triclinic Li₂Ni₃F₁₂ (space group No. 2); r²SCAN; volume of the conventional unit cell (17 atoms) 180.5 Å³
La2SiO4 (space group P1); r²SCAN; volume of the conventional unit cell (Z = 4) 459.5 Å³
tetragonal LiCu₂ (space group No. 139); PBE; volume of the conventional unit cell (6 atoms) 75.76 Å³; volume per atom 12.63 Å³
trigonal Pt₂CuGa₂ (space group No. 164); HSE06; volume of the conventional unit cell (Z = 1) 79.59 Å³
PSF3 (space group Pmn21); PBEsol+D3; volume of the conventional unit cell 163.3 Å³; number of formula units Z 2; volume per atom 16.33 Å³
tetragonal Li₂MgSiTe₄ (space group No. 82); HSE12; volume of the conventional unit cell 487.7 Å³; number of formula units Z 2
Sb2F7 (space group P21/m); r²SCAN+rVV10; volume of the conventional unit cell 532.1 Å³; number of formula units Z 4
Pb7HgTe8 (space group Pmmm); PET-OMAD-S (machine-learned potential); volume of the conventional unit cell (Z = 1) 522.5 Å³; volume per atom 32.66 Å³
Ti6InGaN2 (space group Fm-3m); LAK; volume of the conventional unit cell 587.0 Å³; number of atoms in the cell 40
tetragonal HgSnAs₂ (space group No. 122); MACE-MPA-0 (machine-learned potential); volume of the conventional unit cell (Z = 4) 473.1 Å³; volume per atom 29.57 Å³
orthorhombic Al₄P₃As (space group No. 38); PET-OMAD-S (machine-learned potential); volume of the conventional unit cell (16 atoms) 336.6 Å³
Li2CdSnTe4 (space group I-42m); LDA; volume of the conventional unit cell 495.2 Å³; number of atoms in the cell 16